| compound | space group | case | method | remark | result |
|---|---|---|---|---|---|
| AgCu | P4/mmm | (110) surface, 6.1 Å film | HSE | doubtful | D(E) averaged from about 0.2 eV below to about 0.2 eV above E_F 0.176 states/eV per atom |
| BaAlGaSe4 | Ama2 | +3% uniaxial strain along [001], other dimensions held | r²SCAN | - | static dielectric constant 9 |
| cubic AsPdS | P2₁3 | - | r2SCAN+rVV10 | - | net magnetic moment μ 0.0 Bohr magnetons per atom |
| orthorhombic InLuO₃(111) surface | Ibca | - | band alignment in G0W0 (on r2SCAN's bands) | - | surface G₀W₀ ionization energy (IE) of the lowest-energy facet 7.76 eV; surface electron affinity χ at the G_0W_0 level 3.68 eV |
| In2TiO5 | Pnma | at 300 K | r²SCAN | - | third-order anharmonic force in classically sampled thermal configurations as a percent of the harmonic force 15; Γ_4ph as a percentage of Γ_total for heat-carrying phonons 6; off-diagonal contribution to lattice thermal conductivity in percent 15 |
| tetragonal Ba₂Se₃ | I4₁md | - | r²SCAN | - | lowest q = 0 optical phonon frequency ν_opt (minus sign if imaginary) 26.11 cm-1 |
| monoclinic Ag₂La₂O₅ | C2/m | - | r²SCAN | - | lowest q = 0 optical phonon frequency ν_opt (minus sign if imaginary) 68.51 cm-1 |
| LaNiIrSnP | P4/nmm | - | r²SCAN | - | lightness (L*) 77; CIELAB a* 0.00; colour coordinate b* 7; C* (CIELAB color) 7 |